First-principles data

Crystal	Symmetry	Method	Result
CsBi4Te6	C2/m	optB88-vdW	cell volume V (88 atoms) 3335 Å³
hexagonal Cu3NaS3	P-6m2, No. 187	r²SCAN	unit cell volume 239.8 Å³; number of formula units Z 2